Computed values

At the MEAM (force field) level, MnFe2Co (I4/mmm) shows a GH of 60.07 GPa, a modulus of elasticity (Hill average) of 162.4 GPa, an elastic stiffness constant C11 of 214.6 GPa, an elastic stiffness constant C12 of 166.4 GPa, an elastic stiffness constant C13 of 159.2 GPa and an elastic stiffness constant C33 of 254.9 GPa. According to DFT (r2SCAN), the (110) surface plane of tetragonal TiWCu (P4/nmm, No. 129) has a WF of 4.71 eV. At the r²SCAN + SOC level, electrons in Ag5ScF8 (C2) shows a thermopower at 600 K for a doping level of 1e+18 cm⁻³ of -503 uV/K, a thermopower at 600 K for a doping level of 1e+19 cm⁻³ of -308 uV/K and a thermopower at 600 K for a doping level of 1e+20 cm⁻³ of -131 uV/K. At the DFT (r2SCAN) level, tetragonal BaCa₂MgRh (P4/mmm, No. 123) shows an ε2 at 3 eV excluding the intraband (Drude) term of 6.1 and an ε2 at 5 eV excluding the intraband (Drude) term of 3.4. At the DFT (r2SCAN) level, Nb4GeC2As (P-6m2) shows a worst-axis ρ0λ of 17.8 ×10⁻¹⁶ Ω m². At the DFT (r2SCAN) level, monoclinic NiTi₂Te₄ (C2/m, No. 12) shows an electric field gradient Vzz at Ni of -2.87 ×10²¹ V/m², a (Vxx − Vyy)/Vzz at the Ni site of 0.34, a Ni quadrupolar coupling magnitude of 11.2 MHz, a highest NQR transition frequency for Ni of 5.73 MHz, an electric field gradient Vzz at Ti of -1.58 ×10²¹ V/m² and a (Vxx − Vyy)/Vzz at the Ti site of 0.57. According to DFT (PBEsol), a film with its surfaces parallel to the (100) planes of FeNi₄ (~7 Å thick ({211} of the parent cubic lattice), outermost Ni replaced by Pt) has a WF of 5.36 eV. At the SevenNet-l3i5 (machine-learned potential) level, orthorhombic HfRhGa (Pnma, No. 62) shows a GH of 22.11 GPa, a modulus of elasticity (Hill average) of 62.70 GPa, a VRH Poisson's ratio of 0.418, a polycrystalline longitudinal elastic wave velocity vl of 3.694 km/s, a transverse wave speed cT in a polycrystalline solid of 1.387 km/s and a Debye temperature from elastic constants of 182.6 K. According to OFR2, tetragonal Mg₂AuAg (I-4m2, No. 119) has a formation energy per atom of -0.36 eV/atom. At the r²SCAN shifted to the HSE06 gap + SOC level, Rb3Pa3UN8 (R-3m) shows a calculated absorption onset relative to the band gap of 0.39 eV, a direct optical absorption onset E_onset at 10 μm⁻¹ of 3.61 eV, a direct absorption coefficient at 589 nm of 0.00 per μm and an ideal solar conversion efficiency of a 0.5 micron thick PV cell without phonon-assisted absorption of 5.4 %. At the DFT (r2SCAN) level, the Mössbauer signal from 121Sb nuclei in monoclinic La₂Pt₆BSb (Cm, No. 8) shows a δ(Sb) relative to InSb of 3.02 mm/s, a quadrupole coupling eQV_zz at the Sb site of 1.49 mm/s, an electric field gradient Vzz at Sb of -3.39 ×10²¹ V/m² and a (Vxx − Vyy)/Vzz at the Sb site of 0.29. At the HSE06 + SOC level, electrons in CuGaI4 (I-4) shows a max. power factor/τ (T = 300 K) of 10 ×10¹⁰ W/(m K² s), a max. power factor/τ (T = 600 K) of 25 ×10¹⁰ W/(m K² s) and a max. power factor/τ (T = 900 K) of 33 ×10¹⁰ W/(m K² s). According to DFT (r2SCAN), tetragonal ScFeNiP₂ (I-4m2, No. 119) has a G of 93.6 GPa, a modulus of elasticity of 235 GPa, a Poisson ratio of 0.25, a density ρ of 5.67 g/cm³, an incompressibility K of 159 GPa and a universal elastic anisotropy (AU) of 0.05. According to r²SCAN+rVV10, orthorhombic Ba₂AlSbSe₅ (Cmc2₁, No. 36) has an electric field gradient Vzz at Al of -1.19 ×10²¹ V/m², a (Vxx − Vyy)/Vzz at the Al site of 0.52, an Al quadrupolar coupling magnitude of 4.21 MHz, a highest NQR transition frequency for Al of 1.21 MHz, an electric field gradient Vzz at Sb of -13.4 ×10²¹ V/m² and a (Vxx − Vyy)/Vzz at the Sb site of 0.02. According to DFT (r2SCAN), the (201) surface of Hf2Ti2C3 (C2/m) has a WF of 3.43 eV. According to DFT (r2SCAN), orthorhombic ZrMnFe (Imma, No. 74) has a worst-axis ρ0λ of 16.6 ×10⁻¹⁶ Ω m² and a spin polarization of the current of 42 %. According to optB88-vdW, tetragonal RbK₂OCl (P4/mbm, No. 127) has a mean atomic volume of 27.6 A^3/atom. According to HSE06, with r²SCAN's spin-orbit correction, BiO2 (C2/c) has a calculated energy gap of the photodiode's absorbing layer of 2.34 eV. At the G0W0 with spin-orbit coupling level, tetragonal ordered Hf₀.₂₅Zr₀.₇₅O₂ (I-42m, No. 121) shows a calculated band gap of 6.23 eV. At the hybrid DFT (HSE06) level, the (210) surface plane of cubic ordered In₀.₇₅Ga₀.₂₅P (P-43m, No. 215) (P-terminated, with 2 In beneath, from the bulk band edges) shows a surface ionisation energy of 5.26 eV. When unstrained Al2O3 (α, R-3c) is measured, the thermal conductivity is 35 W/(m K) (ceramic, 273 K). At the DFT (PBEsol) level, orthorhombic Al₂O₃ (Cmc2₁, No. 36) (+3% equibiaxial strain in (001)) shows a lowest optical phonon frequency at Γ (imaginary shown as negative) of 170.8 cm^-1, an isotropic average of the lattice thermal conductivity tensor at 300 K of 35.33 W m⁻¹ K⁻¹ and an average lattice thermal conductivity of the isotopically pure crystal at 300 K of 35.40 W m⁻¹ K⁻¹. According to hybrid DFT (HSE06), YGaN2 (P2/m) has a bulk modulus B of 178 GPa. According to r²SCAN+rVV10 with HSE06 band edges, N on Se's site in BaAgScSe3 (P21/m) (site 2e at 0.54 0.25 0.36, in the growth that favours it most) has a formation energy E_f of the defect with charge +1 for a Fermi level at the top of the valence band of 3.65 eV, a formation energy E_f of the defect with charge 0 for a Fermi level at the top of the valence band of 2.93 eV and a formation energy E_f of the defect with charge -1 for a Fermi level at the top of the valence band of 2.96 eV. At the hybrid DFT (HSE06) level, V_Ga in cubic ordered Ga₀.₇₅Al₀.₂₅N (P-43m, No. 215) (remark: further charges may be stable) shows a (1-/2-) double acceptor level above the valence band of 2.28 eV, a (1-/2-) double acceptor level below the conduction band of 1.35 eV, a (2-/3-) triple acceptor level above the valence band of 2.74 eV and a (2-/3-) triple acceptor level below the conduction band of 0.89 eV.